First-principles data

CaO2(001) deposited on TlF(100) / r2SCAN+rVV10 with HSE06 band edges / E_v(CaO2) - E_v(TlF) -0.52 eV / E_c(CaO2) - E_c(TlF) 1.09 eV
Cs3NaMo2O8 [#164] / r2SCAN / theoretical bandgap energy 4.99 eV